Calculated properties

* Sc3Ga5O12 (Ia-3d), interstitial H: DD-RSH-CAM transition level ε(+1/-1) measured from the VBM 5.39 eV, transition level ε(+1/-1) measured down from the CBM 1.36 eV
* Ba1 Ca2 Ga1 (P4/mmm): r2SCAN meta-GGA net magnetic moment μ 0.00 μ_B/atom
* Ga4 La6 Pt13 (Im-3m): r2SCAN meta-GGA volume 20.1 Å^3/atom
* Br6 K1 Pu1 Tl1 (P-31c): r²SCAN+U μ_Pu 4.04 Bohr magnetons, μ_Br -0.04 Bohr magnetons
* pyrite-type CdSe2 (Pa-3), temperature: 600, bands: hse06, carriers: electrons, doping: 19: r²SCAN's bands fitted to HSE06's (with spin-orbit coupling) Eg used (HSE06+SOC) 1.47 eV
* La2AgSi (Amm2): r2SCAN meta-GGA perceptual lightness L* 76, a* 1, color parameter b* 3, chroma in the CIE L*a*b* colour space 3
* I4 Li1 O12 Rh1 (P-1): r²SCAN+rVV10 energy above the convex hull 0.0 meV per atom, E_coh per atom 3.26 eV per atom, volumetric mass density 5.36 g/cm³, energy of formation including the spin-orbit interaction -0.610 eV per atom
* Cr1 Ga1 V4 (C2/m): r2SCAN meta-GGA shear modulus G 78.4 GPa, elastic modulus (E) 194 GPa, Poisson's ratio ν 0.24, volumetric mass density 6.68 g/cm³, bulk modulus B 122 GPa, universal anisotropy 0.25
* Ag1 O2 Pd1 (Pmna): rev-vdW-DF2+U volume 13.6 Å^3/atom
* Al2 C2 Mo5 N1 (R-3m): TASK electronic DOS in a window of about ±0.2 eV centered on the Fermi energy 0.750 states/eV per atom
* ScP/3C-SiC(110) interface: r²SCAN with HSE06 band edges (remark: this method failed its lab check) electron Schottky barrier 0.46 eV, hole Schottky barrier 1.76 eV
* In4 S2 Se3 (C2/m): GGA-PBEsol (remark: without LO-TO splitting) top zone-centre optical mode 249 cm⁻¹